When hexagonal ReTc₂N (#187) is calculated with r2SCAN, the absorptive part of the interband relative permittivity at 0.5 eV is 16, the absorptive part of the interband relative permittivity at 0.75 eV is 19, the absorptive part of the interband relative permittivity at 1 eV is 24, the absorptive part of the interband relative permittivity at 1.25 eV is 25, the absorptive part of the interband relative permittivity at 1.5 eV is 19 and the absorptive part of the interband relative permittivity at 2 eV is 30.
When cubic TiCoIrGa (#216) is calculated with r2SCAN, the absorptive part of the interband relative permittivity at 3 eV is 28 and the absorptive part of the interband relative permittivity at 5 eV is 12.
We ran r2SCAN on tetragonal LaRh₂PtB (#123) and found that its absorptive part of the interband relative permittivity at 0.5 eV is 8.5, its absorptive part of the interband relative permittivity at 0.75 eV is 11, its absorptive part of the interband relative permittivity at 1 eV is 17, its absorptive part of the interband relative permittivity at 1.25 eV is 23, its absorptive part of the interband relative permittivity at 1.5 eV is 29 and its absorptive part of the interband relative permittivity at 2 eV is 27.
We ran r2SCAN on hexagonal ScOsGe (#189) and found that its absorptive part of the interband relative permittivity at 3 eV is 20 and its absorptive part of the interband relative permittivity at 5 eV is 11.